{"formula": "Lu2B", "sg": "Fm-3m", "xc": "HSE06", "unit cell volume [Å³]": 245.8, "number of formula units Z": 4}